DFT results

Crystal  Symmetry  Functional  Cell volume (Z = 2) [Å³]
monoclinic Mo3O4(OH)2  P21/c  r2SCAN+U  222.0